First-principles data

With r2SCAN+rVV10, we obtain for Fm-3m Yb(110) on Fd-3m La2Hf2O7(110) (remark: this method failed a lab check: work of separation) a work of separation of 1.14 J/m². Calculations on MgZnV2O6 [Amm2] (spins up-up-down) with HSE06 hybrid DFT yield a net moment of 0.1 μB/atom.